r2SCAN predicts that Y3TaN4 (Cmmm) has an incompressibility of 209 GPa. r2SCAN predicts that ScNiSi₃ (No. 65) has an incompressibility of 135 GPa. r2SCAN+U predicts that blödite-type Na₂Co(SO₄)₂·4H₂O has an incompressibility of 39 GPa. r2SCAN+rVV10 gives AlSi₄As (No. 156) an incompressibility of 89 GPa. r2SCAN gives Cs₂Li₄LaAcAs₄ (No. 12) an incompressibility of 31 GPa. r2SCAN predicts that Rh₅GaAl₂ (No. 55) has an incompressibility of 222 GPa. PBEsol gives Rb₂AsGeH (No. 11) (in the Rb₂AsSnH lattice) an incompressibility of 12 GPa. HSE06 predicts that PtZn2Cu (Cmmm) has an incompressibility of 147 GPa.